First-principles data

crystal & space group & theory & result \\
\hline
Co$_{7}$Ni & P$\bar{6}$m2 & MACE-MPA-0 (machine-learned potential) & compression modulus 208 GPa \\
HoHO & F-43m & DFT-r2SCAN & band center of the strongest IR absorption 336 cm⁻¹; integrated intensity of the strongest infrared absorption band 2280 km/mol; sum of IR intensities 4316 km/mol; frequency of the highest polar LO mode 1231 cm⁻¹ \\